We ran r2SCAN on beta-silver gallate and found that its shear modulus is 16 GPa and its Young's modulus is 45 GPa.
We ran r2SCAN on Na6MgCl8 Suzuki phase and found that its shear modulus is 15.1 GPa and its Young's modulus is 37 GPa.
When HfMoGe (Pnma, orthorhombic) (ISPIN = 1) is calculated with r2SCAN, the shear modulus is 102 GPa and the Young's modulus is 259 GPa.
We ran r2SCAN on rocksalt europium(II) oxide and found that its shear modulus is 65.6 GPa and its Young's modulus is 163 GPa.
We ran r2SCAN+U on CaFeO2 (P4/mmm) and found that its shear modulus is 66 GPa and its Young's modulus is 169 GPa.
When Heusler Rh2CuSn (Fm-3m) is calculated with r2SCAN, the shear modulus is 72 GPa and the Young's modulus is 194 GPa.
We ran PBE on fcc chromium(II) hydride and found that its shear modulus is 89 GPa and its Young's modulus is 223 GPa.
When V4C3 (C2/c, monoclinic) is calculated with r2SCAN, the shear modulus is 166 GPa and the Young's modulus is 401 GPa.
When Pr3MgBi5 (P63/mcm) is calculated with r2SCAN, the shear modulus is 11 GPa and the Young's modulus is 31 GPa.
We ran PBE on Sm2Zn6Ge3 (P-62m) and found that its shear modulus is 50.2 GPa and its Young's modulus is 124 GPa.
When MgZrF6 (R-3) is calculated with r2SCAN, the shear modulus is 23.9 GPa and the Young's modulus is 42 GPa.
When RbNa5O3 (P3m1, trigonal) is calculated with PBE, the shear modulus is 12.6 GPa and the Young's modulus is 31 GPa.
When Dy2OS2 (P2_1/c, monoclinic) is calculated with r2SCAN, the shear modulus is 48 GPa and the Young's modulus is 124 GPa.
When LiAl2B6 (R-3m) is calculated with PBE, the shear modulus is 123 GPa and the Young's modulus is 299 GPa.
We ran r2SCAN on Rh4Pt4Sb (Cmmm, orthorhombic) and found that its shear modulus is 85.6 GPa and its Young's modulus is 228 GPa.
We ran r2SCAN+rVV10 on NaLiB2O4 (I-4, tetragonal) and found that its shear modulus is 98 GPa and its Young's modulus is 246 GPa.
When CsNa2PS4 (Pmn2_1, orthorhombic) is calculated with r2SCAN+rVV10, the shear modulus is 10.1 GPa and the Young's modulus is 26.2 GPa.
We ran r2SCAN on rhombohedral lead zirconium oxide (R3c, rhombohedral) and found that its shear modulus is 55 GPa and its Young's modulus is 135 GPa.
When Sc3ReC4 (Immm) is calculated with PBE, the shear modulus is 128 GPa and the Young's modulus is 315 GPa.
We ran r2SCAN on NaBSe2 (C2/m, monoclinic) and found that its shear modulus is 5.8 GPa.
We ran PBE on ErIr2B2 (Fddd, orthorhombic) and found that its shear modulus is 50.9 GPa and its Young's modulus is 141 GPa.
When L12 Pt3Al is calculated with PBE, the shear modulus is 91.6 GPa and the Young's modulus is 242 GPa.
When Na3AgSn2O6 (C2/m) is calculated with r2SCAN, the shear modulus is 51 GPa and the Young's modulus is 130 GPa.
When K2SO3 (P-3m1) is calculated with r2SCAN+rVV10, the shear modulus is 12 GPa and the Young's modulus is 33 GPa.
We ran r2SCAN on orthorhombic lithium superoxide and found that its shear modulus is 38 GPa and its Young's modulus is 92 GPa.
We ran r2SCAN on BaZnTl (P6_3/mmc, hexagonal) and found that its shear modulus is 14 GPa and its Young's modulus is 36 GPa.
When TlBi2CuTe4 (Cmc2_1, orthorhombic) is calculated with r2SCAN+rVV10, the shear modulus is 15 GPa and the Young's modulus is 39 GPa.
We ran r2SCAN on ScTiBeSi2 (Cmcm, orthorhombic) and found that its shear modulus is 90 GPa and its Young's modulus is 217 GPa.
We ran r2SCAN+rVV10 on Th2Se3S (P2_1/m, monoclinic) and found that its shear modulus is 39.1 GPa and its Young's modulus is 103 GPa.
When Ti2ZnB2 (Cmmm, orthorhombic) is calculated with PBE, the shear modulus is 141 GPa and the Young's modulus is 330 GPa.
We ran r2SCAN on NaBeAlF6 (F-43m, cubic) and found that its shear modulus is 56 GPa and its Young's modulus is 144 GPa.
When Ba2DySbO6 (Fm-3m) is calculated with PBE, the shear modulus is 77 GPa and the Young's modulus is 194 GPa.